First-principles data

## ordered Hf0.5Zr0.5Zn3 (space group P-6m2, no. 187)
r²SCAN results
plasma energy: 4.34 eV
Fermi-surface rms average of vF: 4.99 ×10⁵ m/s
ρ·λ: 14.5 ×10⁻¹⁶ Ω m²
minimum plasma frequency: 4.17 eV
largest principal value of ωp: 4.42 eV
best-axis ρλ: 14.3 ×10⁻¹⁶ Ω m²